First-principles data

According to HSE06, antifluorite K2Se has a computed E_gap of 2.98 eV.
According to r2SCAN+rVV10 and r2SCAN, BeSiSb2 (I-42d) has a vibrational frequency with the highest IR intensity of 500 cm⁻¹, an IIR of the strongest band of 50.8 km/mol, a sum of IR intensities of 190 km/mol and a highest longitudinal-optic (LO) polar mode frequency of 503 cm⁻¹.
At the r2SCAN level, BiY6O12 (R-3) shows a magnetic moment of 0.05 μB per atom.
In experiments on Mn2B (phase not stated), the band gap is 0 eV (a metal, no gap). At the HSE06 level, Mn2B (I4/mcm) shows a computed E_gap of 0.00 eV.
At the PBEsol level, BiRb2SbO4 (C2) (under uniaxial strain of +3% in the [100] direction, other dimensions fixed) shows a frequency of the lowest Γ-point optical mode (negative values denote imaginary frequencies) of 52.67 cm⁻¹, an average high-frequency dielectric constant of 3.850 and a long-wavelength refractive index n∞ averaged over polarisation directions of 1.962.
At the PET-OMAD-S (machine-learned potential) level, Rh2Ir2ZrLa3 (P4mm) (remark: without LO-TO splitting) shows a highest phonon wavenumber at q = 0 (without LO–TO splitting) of 196 cm⁻¹.
At the r2SCAN+rVV10 level, KTlCaCl6 (P-31c) shows a Tl–Cl nearest-neighbor distance of 2.61 angstrom, a Ca–Cl nearest-neighbor distance of 2.73 angstrom and a K–Cl nearest-neighbor distance of 3.09 angstrom.
At the r2SCAN level, PdMg5 (P4/mmm) shows a mean Bader basin volume V_Bader of Mg of 17.0 Å3 and a mean Bader basin volume V_Bader of Pd of 35.8 Å3.